First-principles data

* InAg4Y3S8 in C2/m, #12, Cu_Ag (site 1 of 3), substitution level 1/8: vdW-DF3-opt1 (remark: doubtful) substitution energy 0.1 eV
* Ir4Cu in I4/m, Au substituting for Cu, 1 in 8: vdW-DF-cx (remark: doubtful: it includes the strain energy of another functional's geometry) substitution energy 1.0 eV
* Y2Cu7Al in P-4m2, Ag substituting for Cu (site 2 of 5), 1 in 28: GAM substitution energy 0.0 eV
* Li3Na5 in Im-3m, #229, Mg_Na (next to 8 Na), substitution level 1/20: OFR2 (remark: doubtful: the cell isn't fully relaxed) substitution energy 0.3 eV
* Li3PS4 in Pmn21, Br substituting for S (site 2 of 3), 1 in 16: r2SCAN+D3(BJ)-ATM substitution energy 0.5 eV
* AgZnPO4 in I-4, Sb substituting for P, 1 in 5: DFT (r2SCAN) substitution energy 5.1 eV
* Fe4Mn3 in R3, #146, Ni_Fe (site 2 of 2), substitution level 1/20: DFT (r2SCAN) (remark: doubtful: the cells may be in different spin or electronic states, so their differences needn't come from the stated change) substitution energy -5.4 eV
* Al2CuCoRh2Ti2 in P-4m2, #115, Ir_Co, substitution level 1/4: DFT (r2SCAN) substitution energy -1.1 eV
* MoSi2-type PdTi2 in I4/mmm, #139, Bi_Pd, substitution level 1/9: DFT (PBEsol) (remark: doubtful) substitution energy 1.7 eV
* La2MgGeO6 in R-3, #148, H_O, substitution level 1/18: hybrid DFT (HSE06) substitution energy 6.2 eV
* Al4Cu4WTa3 in Cm, #8, Hf_Ta (next to 7 Al, 5 Cu, 1 Ta and 3 W), substitution level 1/9: r2SCAN+SOC (remark: doubtful: it includes the strain energy of another functional's geometry) substitution energy -0.2 eV
* pyrite-type PdN2 in Pa-3, Pt substituting for Pd, 1 in 16: DFT (PBEsol) (remark: doubtful) substitution energy 0.0 eV
* Co8RhS8 in I4/mmm, #139, Mn_Co, substitution level 1/16: MACE-MPA-0 (machine-learned potential) substitution energy 0.0 eV
* wolframite-type ScTaO4 in P2/c, Br substituting for O (next to 2 Sc and 1 Ta), 1 in 16: DFT (PBEsol) substitution energy 5.9 eV
* RbGeF2Cl in P21/m, O substituting for Cl, 1 in 6: DFT (r2SCAN) substitution energy 0.4 eV
* Mn5MgO8 in I-4m2, #119, Mo_Mn (site 1 of 2), substitution level 1/10: DFT (r2SCAN) (remark: not the ground state) substitution energy 2.0 eV